First-principles data

Task: estimate the r2SCAN result for Sr<sub>7</sub>Zr(BO<sub>3</sub>)<sub>6</sub> (space group R-3) (temperature: 300 K).
Answer: median MFP of heat-carrying phonons 10 nm, median group velocity of heat-carrying phonons 2.5 km/s and median phonon lifetime (heat-carrying modes) 4.0 ps

Task: estimate the r2SCAN result for ThZn<sub>3</sub>Ga (space group I4mm).
Answer: wavelength of the dip in R(λ) 550 nm and reflectivity at the dip 55 %

Q: What does r2SCAN give for ScTiCo (space group P4/nmm)?
A: The mean Bader basin volume V<sub>Bader</sub> of Sc is 13.1 Å³, the mean Bader basin volume V<sub>Bader</sub> of Ti is 11.7 Å³ and the mean Bader basin volume V<sub>Bader</sub> of Co is 26.2 Å³.

Task: estimate the r2SCAN result for ZrNbSn (space group I4/mmm).
Answer: crystal density 7.89 g/cm³, decomposition energy (negative if stable) -10 meV atom⁻¹, cohesive energy per atom 5.59 eV per atom and DOS at E<sub>F</sub> 0.50 per eV per atom

Task: estimate the r2SCAN result for ZrTiCSe (space group P6<sub>3</sub>mc).
Answer: Zr 4d orbital occupancy per atom 3.0, occupied Zr 4d band center relative to the Fermi level -3.48 eV, Ti 3d orbital occupancy per atom 2.8, occupied Ti 3d band center relative to the Fermi level -2.87 eV, C 2p orbital occupancy per atom 3.4 and occupied C 2p band center relative to the Fermi level -3.48 eV

Task: estimate the PBEsol result for ordered Cd<sub>0.8</sub>Hg<sub>0.2</sub>S<sub>0.8</sub>Te<sub>0.2</sub> (space group Imm2) (biaxially strained by -1% in the (001) plane).
Answer: calculated minimum direct band gap 0.164 eV

Q: What does r2SCAN give for Li<sub>8</sub>Ce<sub>7</sub>Ge<sub>10</sub> (space group Cmmm)?
A: The cohesive energy per atom is 3.90 eV per atom and the crystal density is 5.65 g/cm³.

Task: estimate the r²SCAN+rVV10 result for KTl<sub>3</sub>Th<sub>2</sub>Te<sub>6</sub> (space group C2/m).
Answer: absolute value of the nuclear quadrupole coupling constant of thorium 827 MHz and highest Th NQR frequency 234 MHz

Q: What does LDA give for xenon difluoride (space group I4/mmm)?
A: The lowest optical phonon frequency at Γ (imaginary shown as negative) is 138.3 cm-1.

Task: estimate the r2SCAN result for La<sub>11</sub>Rh<sub>4</sub>Ga<sub>9</sub> (space group Cmmm).
Answer: mean net atomic charge of La from Bader analysis 1.24 e, mean net atomic charge of Rh from Bader analysis -1.30 e and mean net atomic charge of Ga from Bader analysis -0.94 e

Task: estimate the PBEsol result for Nb6AgAu3 (space group Amm2).
Answer: mean density of states in a window of roughly ±0.2 eV centred on E<sub>F</sub> 0.719 states/eV per atom, modulus of rigidity (Hill average) 66.85 GPa, Hill-averaged Young's modulus 179.3 GPa, isotropic Poisson ratio (VRH) 0.341, speed of sound (longitudinal, polycrystalline) 4.785 km/s and transverse sound velocity v<sub>t</sub> of the polycrystalline aggregate 2.350 km/s

Q: What does HSE06 give for the (10-10) surface of SrRhTeO6 (space group P312) (ending in half a plane of SrO2 over Rh, from the bulk band edges)?
A: The valence band maximum below the vacuum level is 6.19 eV.